Computed values

| crystal | symmetry | functional | result |
|---|---|---|---|
| RbBaLaTi3O9 | Cm | at 0 K, r2SCAN | largest clamped electro-optic coefficient 39.19 pm/V; maximum clamped electro-optic figure of merit n³r 481.5 pm/V; maximum clamped EO figure of merit n³r/ε_r (ε_r in the field direction) 7.72 pm/V |
| K2TiS3 | Imm2 | at 0 K, r2SCAN+rVV10 | largest clamped electro-optic coefficient 12.25 pm/V; maximum clamped electro-optic figure of merit n³r 139.0 pm/V; maximum clamped EO figure of merit n³r/ε_r (ε_r in the field direction) 9.26 pm/V |
| RbAsH2 | Pc | at 0 K, r2SCAN | largest clamped electro-optic coefficient 12.05 pm/V; maximum clamped electro-optic figure of merit n³r 87.8 pm/V; constant-strain n³r normalised by the permittivity along the field for the most favourable direction 6.69 pm/V |
| RbMoO3F | P2 | at 0 K, r2SCAN | largest clamped electro-optic coefficient 66.54 pm/V; maximum clamped electro-optic figure of merit n³r 551.4 pm/V; maximum clamped EO figure of merit n³r/ε_r (ε_r in the field direction) 21.17 pm/V |
| BeVO2(PO4) | P1 | at 0 K, r2SCAN | largest clamped electro-optic coefficient 8.27 pm/V; maximum clamped electro-optic figure of merit n³r 46.2 pm/V; maximum clamped EO figure of merit n³r/ε_r (ε_r in the field direction) 7.44 pm/V |
| HgCdSiTe4 | P-421m | at 0 K, r2SCAN+rVV10 | largest clamped electro-optic coefficient 9.78 pm/V; maximum clamped electro-optic figure of merit n³r 248.2 pm/V; maximum clamped EO figure of merit n³r/ε_r (ε_r in the field direction) 18.01 pm/V |
| KAu(IO3)4 | P1 | at 0 K, r2SCAN | largest clamped electro-optic coefficient 11.87 pm/V; maximum clamped electro-optic figure of merit n³r 101.2 pm/V; constant-strain n³r normalised by the permittivity along the field for the most favourable direction 12.18 pm/V |
| Ca5(BO3)3F | Cm | at 0 K, r2SCAN | largest clamped electro-optic coefficient 1.78 pm/V; maximum clamped EO figure of merit n³r/ε_r (ε_r in the field direction) 0.97 pm/V; maximum clamped electro-optic figure of merit n³r 8.6 pm/V |